crystal  symmetry  case  theory  specific surface energy [J/m²]
Ba3N  P63/mcm  (21-30) surface, ending in Ba over Ba, Ba and 2 N  r2SCAN+rVV10  0.30
rhombohedral Ti4C2ON(01-15) surface  R-3m  -  DFT-r2SCAN  1.80
monoclinic Ga2Se5(001) surface  C2  -  DFT-r2SCAN  0.07
triclinic ZnCu2GeTeS3(101) surface  P1  -  r2SCAN+rVV10  0.65
cubic Au12Ge(001) surface  Im-3  7.7 Å film  DFT-PBEsol  1.02
rhombohedral Bi3AsTe6(11-20) surface  R3m  -  DFT-r2SCAN  0.38
hexagonal RhSr6Sb2(10-10) surface  P-62m  15.0 Å film  PET-OMAD-S (machine-learned potential)  0.40
MgGaF5  P1  (11-1) surface  DFT-r2SCAN  0.62